{"compound": "NaBaP₃O₉", "space_group": "P2₁2₁2₁, No. 19", "method": "r2SCAN meta-GGA", "average on-site harmonic force constant for sodium [N/m]": 47, "average on-site harmonic force constant for barium [N/m]": 98, "average on-site harmonic force constant for phosphorus [N/m]": 1029, "average on-site harmonic force constant for oxygen [N/m]": 376}